Calculations on Ti3SrO6 [R32] with TPSS yield a unit cell volume (hexagonal axes) of 343.1 Å³, a number of formula units Z of 3 and a volume per atom of 11.44 Å³.

Calculations on SnKAs [P63mc] with rev-vdW-DF2 yield a unit cell volume (Z = 2) of 194.5 Å³.

Calculations on Ge2SbInS5 [P3m1] with r2SCAN+rVV10 yield a unit cell volume (Z = 2) of 398.5 Å³ and a volume per atom of 22.14 Å³.

With r²SCAN, we obtain for A15 Mo3Ga [Pm-3n] a unit cell volume of 121.0 Å³ and a number of atoms in the cell of 8.

Calculations on GaAl5N5Sb [P3m1] with r2SCAN+rVV10 yield a unit cell volume (Z = 1) of 156.8 Å³ and a volume per atom of 13.07 Å³.

Calculations on CdMg4Te5 [I-4m2] with TPSS yield a unit cell volume of 694.4 Å³ and a number of atoms in the cell of 20.

With r²SCAN, we obtain for AuScMg2 [P4mm] a unit cell volume of 81.93 Å³, a number of formula units Z of 1 and a volume per atom of 20.48 Å³.

With r²SCAN, we obtain for Sc8As4Se3 [C2/m] a unit cell volume (Z = 2) of 639.9 Å³ and a volume per atom of 21.33 Å³.

With r²SCAN, we obtain for Zr2HfSiO8 [Pm] a unit cell volume of 137.8 Å³ and a number of formula units Z of 1.

Calculations on 3R-calcium disilicide with rev-vdW-DF2 yield a unit cell volume (hexagonal axes) of 199.5 Å³ and a number of formula units Z of 3.

With SevenNet-l3i5 (machine-learned potential), we obtain for La3LuZr4O14 [R-3m] a unit cell volume (hexagonal axes) of 943.2 Å³, a number of formula units Z of 3 and a volume per atom of 14.29 Å³.

Calculations on MgCu5O6 [P3m1] with PBE yield a unit cell volume (12 atoms) of 141.3 Å³.